Compound & Space group & Theory & Result \\
\hline
orthorhombic tungstic oxide (WO$_{3}$) & Pbcm, no. 57 & r²SCAN & volume of the unit cell 223.3 Å³; number of atoms in the cell 16 \\
MgHf4N5 & I4/m & r²SCAN & volume of the unit cell 226.8 Å³; number of atoms in the cell 20 \\
wurtzite CdS & P63mc & GGA-PBEsol & volume of the unit cell 99.27 Å³; number of formula units Z 2 \\
tetragonal Mo2 Nb3 & I4/mmm, no. 139 & r²SCAN & volume of the unit cell 169.3 Å³; number of atoms in the cell 10 \\
tetragonal Br1 Fe1 La1 Nb2 O7 & P4/mmm, no. 123 & GGA-PBEsol & volume of the unit cell (Z = 1) 177.3 Å³ \\
ScBiRu2O6 & R3 & GGA-PBE & volume of the unit cell (hexagonal axes, Z = 3) 366.7 Å³; volume per atom 12.22 Å³ \\
monoclinic Mg(SO$_{3}$F)$_{2}$·2H$_{2}$O & P2$_{1}$/c, no. 14 & r2SCAN+rVV10 & volume of the unit cell (Z = 2) 383.9 Å³ \\
tetragonal Bi2 Cl1 La1 O4 & P4/mmm, no. 123 & PET-OMat-S (machine-learned potential) & volume of the unit cell 147.2 Å³; number of formula units Z 1 \\